First-principles data

According to r2SCAN meta-GGA, IrTa3 (space group Pm-3n) (at the lattice parameters of Mo3Ir) (remark: without LO-TO splitting) has a top optical phonon of 309 cm-1.
According to PET-MAD-S 1.6 (machine-learned potential), Ta4IrZn3 (space group Pmmm) (remark: without LO-TO splitting) has a top optical phonon of 222 cm-1.
At the Stillinger-Weber (force field) level, Zn4S3Se (space group Pmm2) (remark: without LO-TO splitting) shows a top optical phonon of 461 cm-1.
According to PET-OMat-S (machine-learned potential), Al2SbAs (space group P4/mmm) (+2.4% uniaxial strain along [110]) (remark: without LO-TO splitting) has a top optical phonon of 263 cm-1.